Calculated properties

1. Rb<sub>2</sub>Cr<sub>3</sub>MoF<sub>12</sub> [C2/m]: r2SCAN+U average net Bader charge per Rb atom 0.94 e, average net Bader charge per Cr atom 1.78 e, average net Bader charge per Mo atom 2.16 e, average net Bader charge per F atom -0.78 e
2. LuB<sub>3</sub> [Pmma]: r2SCAN modulus of rigidity 169 GPa, modulus of elasticity in tension 389 GPa
3. In [I4/mmm]: PBEsol shear modulus (isotropic average) 8.45 GPa, polycrystalline elastic modulus E 23.8 GPa, Poisson's ratio of a randomly oriented polycrystal 0.412, C<sub>11</sub> 69.0 GPa, C<sub>12</sub> 28.2 GPa, C<sub>13</sub> 39.5 GPa; vs experiment: shear modulus = 3.68 GPa (A6), Young's modulus = 11 GPa (face-centered tetragonal, 298 K), Poisson's ratio = 0.46 (298 K), C11 = 45.35 GPa (tetragonal, single crystal, 300 K, adiabatic), C12 = 40.06 GPa (bct, single crystal, 300 K), C13 = 40.5 GPa (single crystal, 293 K)
4. CaCdO2 [Pnma]: LDA lowest zone-center optical phonon frequency (negative if imaginary) 49.55 cm^-1
5. Ti4Ru5Al [P4/mmm]: r2SCAN average Bader volume of Ti 9.0 Å3, average Bader volume of Ru 20.0 Å3, average Bader volume of Al 5.8 Å3
6. Au<sub>2</sub>In [I4/mmm]: r2SCAN second-order elastic constant C<sub>11</sub> 97.9 GPa, second-order elastic constant C<sub>12</sub> 78.8 GPa, second-order elastic constant C<sub>13</sub> 95.3 GPa, second-order elastic constant C<sub>33</sub> 242 GPa, second-order elastic constant C<sub>44</sub> 16.1 GPa, second-order elastic constant C<sub>66</sub> 0.9 GPa
7. BaCaCuF<sub>7</sub> [P2<sub>1</sub>/c]: r2SCAN electron effective mass along a 12 mₑ
8. NiBe<sub>2</sub> [I4/mmm]: r2SCAN magnetization M 0.12 Bohr magnetons per atom
9. Ni<sub>3</sub>Au<sub>2</sub>Zn<sub>4</sub> [C2/m]: r2SCAN modulus of rigidity 46.3 GPa, modulus of elasticity in tension 127 GPa, Poisson ratio (ν) 0.37, theoretical density 11.6 g/cc, hydrostatic bulk modulus 159 GPa, Ranganathan–Ostoja-Starzewski anisotropy index 1.6
10. ScLaPt2Al2 [P-3m1], at 8 GPa: BLYP average volume per atom 19.8 Å³ per atom
11. Sc<sub>2</sub>GeTe [R3m]: PET-MAD-S 1.6 (machine-learned potential) lowest zone-center optical phonon frequency (negative if imaginary) 112.0 cm^-1
12. Sr3Ge2O7 [I4/mmm]: r2SCAN+rVV10 magnetization M 0.00 Bohr magnetons per atom
13. Cu<sub>6</sub>Ge [R-3m]: SCAN DOS near E<sub>F</sub> (about ±0.2 eV) 0.277 states/eV per atom
14. Li<sub>4</sub>LuSc<sub>3</sub>C<sub>2</sub>O<sub>4</sub> [R3m]: HISS calculated HISS band gap 1.16 eV, calculated excess of the smallest direct bandgap over the fundamental bandgap at the HISS level 0.45 eV
15. Ba<sub>2</sub>Fe<sub>7</sub>O<sub>18</sub> [P-1]: r2SCAN+U effective mass of electrons 2.10 mₑ
16. NiIr<sub>2</sub> [I4/mmm]: r2SCAN interband contribution to ε<sub>2</sub> at 0.5 eV 163, interband contribution to ε<sub>2</sub> at 0.75 eV 112, interband contribution to ε<sub>2</sub> at 1 eV 81, interband contribution to ε<sub>2</sub> at 1.25 eV 58, interband contribution to ε<sub>2</sub> at 1.5 eV 42, interband contribution to ε<sub>2</sub> at 2 eV 29
17. Ra6EuCl2F12 [P-6], 151Eu Mössbauer spectrum: r2SCAN Eu IS vs. EuF<sub>3</sub> -15.0 mm/s, Eu quadrupole coupling constant 15.25 mm/s, principal EFG component V<sub>zz</sub> at the Eu site 12.1 ×10²¹ V/m², Eu quadrupolar asymmetry parameter η<sub>Q</sub> 0.00
18. Ac6OsO12 [R-3]: r2SCAN shifted to the HSE06 gap n(E ⊥ c) at 589 nm 2.17, index of refraction for c-polarized light (589 nm) 2.10
19. ScHfGe<sub>2</sub> [Amm2]: r2SCAN average volume per atom 18.5 Å³ per atom
20. FrRb<sub>2</sub>TaO<sub>4</sub> [I-42m], biaxially strained by +2% in the (001) plane: HSE06 calculated lowest direct band-gap energy E<sub>dir</sub> 4.768 eV
21. CdPd<sub>5</sub>Zn<sub>2</sub> [I4/mmm]: TM DOS near E<sub>F</sub> (about ±0.4 eV) 0.363 states/eV per atom
22. Mn<sub>5</sub>OsN<sub>2</sub> [Cmmm]: r2SCAN (remark: the magnetic order is undecided) magnetization M 0.46 Bohr magnetons per atom
23. K<sub>2</sub>MgH<sub>4</sub> [I4/mmm], Mg-site Sc, in equilibrium with the competing phases the host would decompose into: r2SCAN with HSE06 band edges E<sub>form</sub> at the VBM (q = +1) -1.55 eV, E<sub>form</sub> at the VBM (q = 0) 1.34 eV, E<sub>form</sub> at the VBM (q = -1) 5.67 eV, E<sub>form</sub> at the VBM (q = -2) 10.86 eV
24. ScPdGe [P-62m], dilute P solute: r2SCAN (remark: it replaces Ge) dissolution energy at saturation 0.01 eV, volume change -4.0 Å³ per solute atom